Cd2Hg3Zn2Te7 (Cm), neutral Zn vacancy (site 1 of 2), 42-atom cell by AM05 -> calculated gap between filled and empty levels 0.000 eV
rhombohedral La8Bi3AsTe4 (R-3m, rhombohedral) by r2SCAN+rVV10 -> permittivity at 633 nm (ε1) 8.5, permittivity at 633 nm (ε2) 5.3
hexagonal SrCaOTe (P6_3mc, hexagonal) by DFT-HSE06 -> lowest optical phonon at the zone centre (negative if imaginary) 47.05 cm⁻¹
amorphous Si0.75B0.25O0.495N0.92 by r2SCAN+rVV10 (remark: a learned potential made the glass) -> electronic dielectric constant 3.24, static dielectric constant 6.05
Ga2S2Te (I41md) by DFT-PBEsol (remark: without LO-TO splitting) -> highest zone-center phonon 377 cm⁻¹
orthorhombic Ag2SnTeSe2 (Cmc2_1, orthorhombic) by r2SCAN with spin–orbit coupling (remark: The undoped crystal's own electrons and holes change the coefficient by 10 μV/K or more up to 10¹⁸ per cm³ at 300 K, up to 10¹⁹ at 600 K and up to 10²⁰ at 900 K, and the second set's often at heavier doping and lower temperature too. Those values, of which some even have their sign reversed, hang on the gap, and on giving electrons and holes the same relaxation time. r2SCAN usually makes a gap too narrow. HSE06 gives these bands a gap of 0.63 eV) -> undoped Seebeck coefficient with scattering by density of states (300 K) -268 μV/K, undoped Seebeck coefficient with scattering by density of states (600 K) -129 μV/K, undoped Seebeck coefficient with scattering by density of states (900 K) -88 μV/K
polar orthorhombic ZrO2(100)/orthorhombic MgSiN2(010) interface by r2SCAN+rVV10 with HSE06 band edges -> valence offset (film less substrate) -0.96 eV, conduction offset (film less substrate) -1.05 eV
theta-copper dialuminide, V as a dilute alloying solute by DFT-r2SCAN (remark: it replaces Al; with a chemical potential of 0.0 eV for the replaced atom) -> heat of solution from its element 0.29 eV
Pm-3m MgAg(111) on Fd-3m LaMg2(111) by r2SCAN+rVV10 -> work of separation 1.96 J/m², shortest distance across 2.71 Å, contact potential 0.81 eV
monoclinic Hg3ZnAu8O16 (C2, monoclinic) by r2SCAN+rVV10 with the gap of HSE06, with independent particles -> film's extinction coefficient k at 633 nm 0.00, film's refractive index n at 633 nm 2.79
rhombohedral Au4Zn2AlSn (R-3m, rhombohedral) by DFT-r2SCAN -> plasma frequency 8.01 eV, rms Fermi velocity 11.9 ×10⁵ m/s, resistivity times mean free path 9.49 ×10⁻¹⁶ Ω m², lowest plasma frequency 7.87 eV, highest plasma frequency 8.28 eV, resistivity times mean free path along best axis 9.03 ×10⁻¹⁶ Ω m²
trigonal SrZrSeO6 (P312, trigonal) by DFT-r2SCAN -> lowest optical phonon at the zone centre (negative if imaginary) 70.22 cm⁻¹, mean electronic relative permittivity 3.561, long-wavelength refractive index (mean over directions) 1.887, birefringence (extraordinary less ordinary index) -0.261